First-principles data

Ba2Ag4In3Ga in P-4m2; r2SCAN meta-GGA; unit cell volume: 262.5 Å³; number of formula units Z: 1
CsKVS3 in C2/m; r2SCAN+rVV10; volume of the conventional unit cell: 713.8 Å³; number of atoms in the cell: 24
RbNa(BH4)2 in R-3m; r2SCAN+rVV10; volume of the conventional unit cell (hexagonal axes): 399.6 Å³; number of atoms in the cell: 36; volume per atom: 11.10 Å³
gamma-CuBr; DFT (PBEsol); unit-cell volume: 176.7 Å³; number of formula units Z: 4
NaCl-type CeO; r2SCAN-L; volume of the conventional unit cell (Z = 4): 123.7 Å³
AgAl in P3m1; MACE-MPA-0 (machine-learned potential); cell volume V: 67.54 Å³; number of formula units Z: 2
beta-Ge3N4; PBE0; unit cell volume: 172.1 Å³; number of formula units Z: 2; volume per atom: 12.29 Å³
MgTiNi2Bi2 in I-42d; r2SCAN meta-GGA; cell volume V (Z = 4): 455.3 Å³
AgCuZnSnTe4 in I-4; r2SCAN meta-GGA; volume of the unit cell (16 atoms): 485.7 Å³
Nb4CoBe in I422; r2SCAN meta-GGA; volume of the unit cell: 181.2 Å³; number of atoms in the cell: 12
La2MoO6 in Ccce; r2SCAN meta-GGA; unit-cell volume (36 atoms): 540.4 Å³
Y2CBr2 in P-3m1; HSE06+D3; conventional cell volume: 113.8 Å³; number of atoms in the cell: 5; volume per atom: 22.77 Å³